DFT results

PbAgCsF6 (#149) by hybrid DFT (HSE06) => calculated band gap 3.09 eV
GaScLi2 (#216) by DFT (r2SCAN) => formation energy -0.31 eV per atom
In2Ba3O4S2 (#139) by r2SCAN shifted to the HSE06 gap => calculated onset above band gap 0.10 eV, onset of direct absorption at 10 per μm 3.96 eV, direct absorption at 589 nm 3.2 per μm, efficiency of an ideal solar cell 0.5 μm thick by direct absorption 26.5 %
FeAs2 (Pnnm), (110) surface, ending in As over As and 2 Fe by DFT (r2SCAN) => tensile surface stress averaged over directions 2.0 N/m
amorphous Zr76Si15Sr9 oxide by r2SCAN+rVV10 (remark: a learned potential made the glass) => density 4.98 g/cm³
LiHoW2O8 (C2/c) by DFT (r2SCAN) (remark: 4f levels left out) => calculated band gap 3.94 eV
Ag5PdY6 (#65) by DFT (r2SCAN) => interband ε2 (0.5 eV) 55, interband ε2 (0.75 eV) 47, interband ε2 (1 eV) 22, interband ε2 (1.25 eV) 9.3, interband ε2 (1.5 eV) 5.4, interband ε2 (2 eV) 5.8
CoAl2 (Fm-3m) by DFT (LDA) => lowest optical phonon at the zone centre (negative if imaginary) 287.9 cm⁻¹
Ir2Ca2Si2B (#12) by DFT (r2SCAN) => states at Fermi level with spin-orbit coupling 0.22 per eV per atom, cohesive energy with spin-orbit coupling 5.49 eV/atom
AlB2AsPSb (Cm) by PET-OMAD-S (machine-learned potential) => shear modulus (Hill average) 57.16 GPa, Young's modulus (Hill average) 143.6 GPa, highest zone-centre vibration of the computed cell 693.8 cm⁻¹, energy of mixing from AlB2P2Sb and AlB2As2Sb in the P3m1 structure 0.407 meV/atom, Poisson's ratio (Hill average) 0.257, Vickers hardness (empirical estimate) 8.631 GPa
AlIn3Cu4Se8 (#1) by DFT (r2SCAN) => mean on site force constant (Cu) 58 N/m, mean on site force constant (In) 134 N/m, mean on site force constant (Al) 157 N/m, mean on site force constant (Se) 133 N/m
Mn5MgP3 (#63) by DFT (r2SCAN) => largest spin moment within a sphere 3.40 μB, best other order less best altermagnet -79 meV per magnetic atom
Cs2SbOF5 (#107) by DFT (LDA) => electron effective mass 0.86 electron masses
zinc-blende indium monophosphide, substitutional carbon impurity at the phosphorus site by the study of a defect (r2SCAN+rVV10, against HSE06's band edges) => defect's formation energy in mid-gap, under the growth that favours it 2.41 eV
CdMg2SeS2 (#36), substitutional copper impurity at the magnesium site by r2SCAN+rVV10, against HSE06's band edges => defect's donor level, below the conduction-band bottom 2.99 eV, defect's acceptor level, above the valence-band top 1.59 eV, defect's deepest level, from the nearer band edge 1.59 eV
Cu4CaO6 (#2) by r2SCAN+U+rVV10 => density 4.98 g/cm³, energy above competing phases 159 meV/atom
TiMnKS3 (#2) by DFT (r2SCAN) => electrons per atom (filled shells, S 3p) 4.9, band centre from the valence band top (filled shells, S 3p) -3.60 eV
GaCd2LiS4 (#121) by DFT (PBEsol) => hole mass (harmonic mean over directions) 0.460 m_e, shear modulus (Hill average) 19.17 GPa, Young's modulus (Hill average) 51.20 GPa, elastic constant C11 67.75 GPa, elastic constant C12 41.14 GPa
IrLi5O4 (#12) by r2SCAN shifted to the HSE06 gap => refractive index at 589 nm (at 6° from c) 1.79, refractive index at 589 nm (along b) 1.90, refractive index at 589 nm (nearly perpendicular to the bc plane) 2.00
Lu2BaTe4 (#62), 300 K by r2SCAN+rVV10 => cubic forces at classical thermal displacements percent of harmonic 19, four phonon percent of heat carrying phonons scattering 6, tunnelling percent of conductivity 9
K2ZrI6O18 (#148), 300 K by DFT (r2SCAN) => frequency below which heat is carried (50%) 39 cm-1, frequency below which heat is carried (90%) 201 cm-1
strontium tellurite (#14), neutral tellurium-site vacancy, at the Te-rich extreme by DFT (r2SCAN) => change of net moment 0.0 μB
P-62m CaP(10-10) on F-43m BP(110) by r2SCAN+rVV10 with HSE06 band edges => valence offset (film less substrate) 0.11 eV, conduction offset (film less substrate) -0.81 eV
PdAg2LiCl6 (#1) by r2SCAN shifted to the HSE06 gap => calculated onset above band gap 0.13 eV, onset of direct absorption at 10 per μm 1.88 eV, direct absorption at 589 nm 12 per μm, efficiency of an ideal solar cell 0.5 μm thick by direct absorption 25.5 %